Computed values

r2SCAN+rVV10 run on ordered Sn0.125Ge0.875Te(11-20) surface in R3m finished: γ_surf = 0.5 J m-2